Simulation summary

formula; space group; theory; result
Ga2 Li4 Pd1 Ru1; P4̄m2; DFT-r2SCAN; resistivity times mean free path along worst axis 16.9 ×10⁻¹⁶ Ω m²
Ge3 La2 Ni4 Rh1; P4̄m2; DFT-r2SCAN; resistivity times mean free path along worst axis 33.4 ×10⁻¹⁶ Ω m²
Co2 Ir2 Ti1 Zn2 Zr1; P4̄m2; DFT-r2SCAN; resistivity times mean free path along worst axis 37.3 ×10⁻¹⁶ Ω m²
Al4 Cu1 Rh3; Pmmm; DFT-r2SCAN; resistivity times mean free path along worst axis 20.2 ×10⁻¹⁶ Ω m²
Ir1 Mo1 Pt1 Ta1; Pmmm; DFT-r2SCAN; resistivity times mean free path along worst axis 10.3 ×10⁻¹⁶ Ω m²
Ba3Zn11; Immm; DFT-r2SCAN; resistivity times mean free path along worst axis 31.9 ×10⁻¹⁶ Ω m²
Fe2 Nb1 V1; P4/mmm; DFT-r2SCAN; "resistivity times mean free path along worst axis 12.1 ×10⁻¹⁶ Ω m²; spin polarisation of current 31 %"
Mg6Ga5; C2/m; DFT-r2SCAN; resistivity times mean free path along worst axis 16.4 ×10⁻¹⁶ Ω m²
Bi2 Ca2 Sn1; P6₃/mmc; r²SCAN+rVV10; resistivity times mean free path along worst axis 65.1 ×10⁻¹⁶ Ω m²
Ag1 Mg3; P6₃/mmc; DFT-r2SCAN; resistivity times mean free path along worst axis 11.7 ×10⁻¹⁶ Ω m²
Au1 Bi1 Sn2; R3m; r²SCAN+rVV10; resistivity times mean free path along worst axis 13.2 ×10⁻¹⁶ Ω m²
CrSiSe2F; P4/mmm; DFT-r2SCAN; resistivity times mean free path along worst axis 27.9 ×10⁻¹⁶ Ω m²